Sr3La (Pm-3m) / PET-OMAD-S (machine-learned potential) / unit-cell volume (Z = 1): 185.0 Å³
fluorite-type SrCl<sub>2</sub> (#225) / r2SCAN+rVV10 / unit cell volume: 335.9 Å³ / number of atoms in the cell: 12 / volume per atom: 27.99 Å³